Simulation summary

Calculations on intermetallic Ba5Ga5Bi (P-6m2) with DFT-r2SCAN yield a V_zz at the Bi nucleus of -1.72 ×10²¹ V/m², a quadrupole asymmetry parameter for bismuth of 0.00, an unsigned quadrupole coupling constant (QCC) of Bi of 17.6 MHz and a position of the highest-frequency peak in the bismuth NQR spectrum of 2.93 MHz.